Simulation summary

* Ge4SiSn3 (Pmm2), at 6 gigapascals: DFT-PBEsol density of states within about 0.2 eV of the Fermi level 0.068 states/eV per atom